{"compound": "Zr2N2Se", "space_group": "P6_3/mmc", "system": "point defect O(N), in the growth that favours it most", "method": "r2SCAN with HSE06 band edges", "remark": "further charges may be stable; Its formation energy is below zero at every Fermi level, so either the crystal takes up this defect in bulk, or a competing phase that would limit it isn't listed", "defect formation energy of the +1 charge state for EF at the valence band edge [eV]": -1.44}
{"compound": "LaPd5P2", "space_group": "Immm", "method": "r²SCAN", "remark": "elastically unstable", "stiffness coefficient c44 [GPa]": -7.2, "stiffness coefficient c55 [GPa]": 38.7, "stiffness coefficient c66 [GPa]": 42.8}
{"compound": "Mn4SiC2As", "space_group": "P-6m2", "method": "r²SCAN", "remark": "not the ground state; doubtful", "average volume per atom [A^3/atom]": 11.0}
{"compound": "K3Cu5Se5", "space_group": "C222_1", "system": "wavelength: 633, thickness: 10", "method": "r2SCAN+rVV10, from the optical spectrum", "conduction-electron plasma energy [eV]": 2.89}
{"compound": "rhombohedral As (0001)/cubic BN (110) junction", "method": "r2SCAN+rVV10", "shortest film–substrate distance [Å]": 3.39, "interface dipole potential step ΔV [eV]": 0.16}
{"compound": "MgNi5Ga2", "space_group": "I4/mmm", "method": "r²SCAN", "ρλ figure of merit along the worst transport axis [×10⁻¹⁶ Ω m²]": 15.4}
{"compound": "YMgBi2", "space_group": "P4/nmm", "method": "r2SCAN+rVV10", "average atomic basin volume of yttrium from Bader analysis [Å3]": 18.9, "average atomic basin volume of magnesium from Bader analysis [Å3]": 8.1, "average atomic basin volume of bismuth from Bader analysis [Å3]": 41.8}
{"compound": "Ce2NiGa10", "space_group": "I4/mmm", "method": "r²SCAN", "average volume per atom [A^3/atom]": 18.6}
{"compound": "TiTaMo6", "space_group": "P4/mmm", "method": "r²SCAN", "Ti 3d orbital occupancy per atom": 2.8, "centroid of the occupied Ti 3d PDOS (EF = 0) [eV]": -1.59, "Ta 5d orbital occupancy per atom": 3.9, "centroid of the occupied Ta 5d PDOS (EF = 0) [eV]": -2.35, "Mo 4d orbital occupancy per atom": 5.2, "centroid of the occupied Mo 4d PDOS (EF = 0) [eV]": -2.35}
{"compound": "TiTaFeNi", "space_group": "F-43m", "method": "GGA-PBEsol", "incompressibility [GPa]": 210}
{"compound": "Ruddlesden-Popper Sr3Fe2O6", "system": "+4.5% shear strain between [001] and [110]", "method": "r²SCAN", "remark": "not the ground state", "lowest zone-center optical phonon frequency (negative if imaginary) [cm-1]": 85.51}
{"compound": "CsTlCrCl6", "space_group": "P312", "method": "r2SCAN+U+rVV10", "average volume per atom [A^3/atom]": 33.2}
{"compound": "(100)-oriented InAl4P2As3 surface", "space_group": "Imm2", "system": "6.0 Å film", "method": "TASK", "E_vac − E_VBM [eV]": 5.31}
{"compound": "Pr4Ge2I3", "space_group": "P-3m1", "method": "anisotropic Eliashberg theory in r2SCAN", "Tc within anisotropic Migdal-Eliashberg theory at the r2SCAN level [K]": 0.0}
{"compound": "Cu6AmO8Cl", "space_group": "Fm-3m", "method": "r2SCAN+U", "Vzz(Cu) [×10²¹ V/m²]": -8.08, "copper electric field gradient (EFG) asymmetry parameter": 0.04, "magnitude of the Cu quadrupole coupling constant [MHz]": 43.0, "position of the highest-frequency peak in the copper NQR spectrum [MHz]": 21.5, "Vzz(Cl) [×10²¹ V/m²]": -0.73, "chlorine electric field gradient (EFG) asymmetry parameter": 0.00}
{"compound": "Cs2Cu3FeF12", "space_group": "P1", "method": "r2SCAN+U", "formation energy per atom [eV atom⁻¹]": -2.32}